First-principles data

Task: estimate the r2SCAN meta-GGA result for Pd$_3$Ag$_3$Au$_2$ in Immm.
Answer: ε$_2$ at 0.5 eV excluding the intraband (Drude) term 35, ε$_2$ at 0.75 eV excluding the intraband (Drude) term 33, ε$_2$ at 1 eV excluding the intraband (Drude) term 31, ε$_2$ at 1.25 eV excluding the intraband (Drude) term 27, ε$_2$ at 1.5 eV excluding the intraband (Drude) term 20 and ε$_2$ at 2 eV excluding the intraband (Drude) term 14

Task: estimate the r2SCAN meta-GGA result for YScO$_2$ in R$\bar{3}$m.
Answer: ε$_2$ at 3 eV excluding the intraband (Drude) term 1.6 and ε$_2$ at 5 eV excluding the intraband (Drude) term 1.8

Task: estimate the r2SCAN meta-GGA result for YAg$_2$SnSe$_4$ in P2/m.
Answer: ε$_2$ at 3 eV excluding the intraband (Drude) term 9.4 and ε$_2$ at 5 eV excluding the intraband (Drude) term 10

Task: estimate the r²SCAN+rVV10 result for Au$_2$SnBi in Pmmn.
Answer: ε$_2$ at 0.5 eV excluding the intraband (Drude) term 120, ε$_2$ at 0.75 eV excluding the intraband (Drude) term 59, ε$_2$ at 1 eV excluding the intraband (Drude) term 39, ε$_2$ at 1.25 eV excluding the intraband (Drude) term 34, ε$_2$ at 1.5 eV excluding the intraband (Drude) term 32 and ε$_2$ at 2 eV excluding the intraband (Drude) term 19

Task: estimate the r2SCAN meta-GGA result for WRu$_3$Ga$_2$ in P4/mmm.
Answer: ε$_2$ at 3 eV excluding the intraband (Drude) term 21 and ε$_2$ at 5 eV excluding the intraband (Drude) term 14

Task: estimate the r2SCAN meta-GGA result for Tc$_3$P in I$\bar{4}$2m.
Answer: ε$_2$ at 3 eV excluding the intraband (Drude) term 22 and ε$_2$ at 5 eV excluding the intraband (Drude) term 13

Q: What does r2SCAN meta-GGA give for Sc$_2$FeCuC in P4/mmm?
A: The ε$_2$ at 3 eV excluding the intraband (Drude) term is 9.6 and the ε$_2$ at 5 eV excluding the intraband (Drude) term is 7.2.

Task: estimate the r2SCAN meta-GGA result for Ca$_2$Pt$_4$ZnGa$_3$ in P$\bar{4}$m2.
Answer: ε$_2$ at 0.5 eV excluding the intraband (Drude) term 94, ε$_2$ at 0.75 eV excluding the intraband (Drude) term 55, ε$_2$ at 1 eV excluding the intraband (Drude) term 41, ε$_2$ at 1.25 eV excluding the intraband (Drude) term 30, ε$_2$ at 1.5 eV excluding the intraband (Drude) term 25 and ε$_2$ at 2 eV excluding the intraband (Drude) term 15

Q: What does r2SCAN meta-GGA give for Zr6RuZn5 in Cmmm?
A: The ε$_2$ at 3 eV excluding the intraband (Drude) term is 14 and the ε$_2$ at 5 eV excluding the intraband (Drude) term is 7.5.

Task: estimate the r2SCAN meta-GGA result for CaNi2Cu in R3m.
Answer: ε$_2$ at 0.5 eV excluding the intraband (Drude) term 24, ε$_2$ at 0.75 eV excluding the intraband (Drude) term 18, ε$_2$ at 1 eV excluding the intraband (Drude) term 15, ε$_2$ at 1.25 eV excluding the intraband (Drude) term 16, ε$_2$ at 1.5 eV excluding the intraband (Drude) term 23 and ε$_2$ at 2 eV excluding the intraband (Drude) term 15

Task: estimate the r2SCAN meta-GGA result for LaSc$_4$S$_6$ in Cmcm.
Answer: ε$_2$ at 0.5 eV excluding the intraband (Drude) term 27, ε$_2$ at 0.75 eV excluding the intraband (Drude) term 13, ε$_2$ at 1 eV excluding the intraband (Drude) term 8.1, ε$_2$ at 1.25 eV excluding the intraband (Drude) term 8.5, ε$_2$ at 1.5 eV excluding the intraband (Drude) term 7.9 and ε$_2$ at 2 eV excluding the intraband (Drude) term 2.0

Task: estimate the r2SCAN meta-GGA result for Y$_4$P$_3$S in I4/mmm.
Answer: ε$_2$ at 3 eV excluding the intraband (Drude) term 7.5 and ε$_2$ at 5 eV excluding the intraband (Drude) term 8.1

Q: What does r2SCAN meta-GGA give for NdPdSn in P-62m?
A: The ε$_2$ at 0.5 eV excluding the intraband (Drude) term is 15, the ε$_2$ at 0.75 eV excluding the intraband (Drude) term is 18, the ε$_2$ at 1 eV excluding the intraband (Drude) term is 30, the ε$_2$ at 1.25 eV excluding the intraband (Drude) term is 32, the ε$_2$ at 1.5 eV excluding the intraband (Drude) term is 32 and the ε$_2$ at 2 eV excluding the intraband (Drude) term is 18.

Task: estimate the r2SCAN meta-GGA result for Sc$_2$AgIn in P4/mmm.
Answer: ε$_2$ at 3 eV excluding the intraband (Drude) term 8.4 and ε$_2$ at 5 eV excluding the intraband (Drude) term 11

Q: What does r2SCAN meta-GGA give for BaPt$_2$Ga$_2$ in Fddd?
A: The ε$_2$ at 3 eV excluding the intraband (Drude) term is 8.5 and the ε$_2$ at 5 eV excluding the intraband (Drude) term is 6.3.

Q: What does r2SCAN meta-GGA give for Sc$_3$MgRu$_2$ in P4/mmm?
A: The ε$_2$ at 0.5 eV excluding the intraband (Drude) term is 69, the ε$_2$ at 0.75 eV excluding the intraband (Drude) term is 38, the ε$_2$ at 1 eV excluding the intraband (Drude) term is 16, the ε$_2$ at 1.25 eV excluding the intraband (Drude) term is 16, the ε$_2$ at 1.5 eV excluding the intraband (Drude) term is 16 and the ε$_2$ at 2 eV excluding the intraband (Drude) term is 15.

Q: What does r2SCAN meta-GGA give for La$_3$Zn$_3$Ga$_8$ in C2/m?
A: The ε$_2$ at 0.5 eV excluding the intraband (Drude) term is 74, the ε$_2$ at 0.75 eV excluding the intraband (Drude) term is 58, the ε$_2$ at 1 eV excluding the intraband (Drude) term is 45, the ε$_2$ at 1.25 eV excluding the intraband (Drude) term is 38, the ε$_2$ at 1.5 eV excluding the intraband (Drude) term is 33 and the ε$_2$ at 2 eV excluding the intraband (Drude) term is 30.

Q: What does r2SCAN meta-GGA give for Sc$_4$Ag$_3$Au$_2$ in P$\bar{3}$m1?
A: The ε$_2$ at 0.5 eV excluding the intraband (Drude) term is 89, the ε$_2$ at 0.75 eV excluding the intraband (Drude) term is 61, the ε$_2$ at 1 eV excluding the intraband (Drude) term is 45, the ε$_2$ at 1.25 eV excluding the intraband (Drude) term is 25, the ε$_2$ at 1.5 eV excluding the intraband (Drude) term is 17 and the ε$_2$ at 2 eV excluding the intraband (Drude) term is 9.6.

Q: What does r2SCAN meta-GGA give for NbNi$_4$Zn in F$\bar{4}$3m?
A: The ε$_2$ at 3 eV excluding the intraband (Drude) term is 16 and the ε$_2$ at 5 eV excluding the intraband (Drude) term is 8.6.

Q: What does r2SCAN meta-GGA give for Sc$_6$Sn$_2$CO in Fm$\bar{3}$m?
A: The ε$_2$ at 0.5 eV excluding the intraband (Drude) term is 7.8, the ε$_2$ at 0.75 eV excluding the intraband (Drude) term is 16, the ε$_2$ at 1 eV excluding the intraband (Drude) term is 27, the ε$_2$ at 1.25 eV excluding the intraband (Drude) term is 19, the ε$_2$ at 1.5 eV excluding the intraband (Drude) term is 15 and the ε$_2$ at 2 eV excluding the intraband (Drude) term is 7.1.

Q: What does r2SCAN meta-GGA give for Tm$_3$Cu$_4$Si$_4$ in Immm?
A: The ε$_2$ at 0.5 eV excluding the intraband (Drude) term is 39, the ε$_2$ at 0.75 eV excluding the intraband (Drude) term is 19, the ε$_2$ at 1 eV excluding the intraband (Drude) term is 16, the ε$_2$ at 1.25 eV excluding the intraband (Drude) term is 15, the ε$_2$ at 1.5 eV excluding the intraband (Drude) term is 15 and the ε$_2$ at 2 eV excluding the intraband (Drude) term is 20.

Q: What does r²SCAN+rVV10 give for Ca$_2$PdIn in R3m?
A: The ε$_2$ at 0.5 eV excluding the intraband (Drude) term is 31, the ε$_2$ at 0.75 eV excluding the intraband (Drude) term is 66, the ε$_2$ at 1 eV excluding the intraband (Drude) term is 33, the ε$_2$ at 1.25 eV excluding the intraband (Drude) term is 18, the ε$_2$ at 1.5 eV excluding the intraband (Drude) term is 11 and the ε$_2$ at 2 eV excluding the intraband (Drude) term is 7.7.

Task: estimate the r2SCAN meta-GGA result for BaAu$_3$GaAl in Cmcm.
Answer: ε$_2$ at 0.5 eV excluding the intraband (Drude) term 79, ε$_2$ at 0.75 eV excluding the intraband (Drude) term 39, ε$_2$ at 1 eV excluding the intraband (Drude) term 21, ε$_2$ at 1.25 eV excluding the intraband (Drude) term 17, ε$_2$ at 1.5 eV excluding the intraband (Drude) term 22 and ε$_2$ at 2 eV excluding the intraband (Drude) term 16

Task: estimate the r2SCAN meta-GGA result for CoPd$_5$P in P4/mmm.
Answer: ε$_2$ at 3 eV excluding the intraband (Drude) term 14 and ε$_2$ at 5 eV excluding the intraband (Drude) term 4.9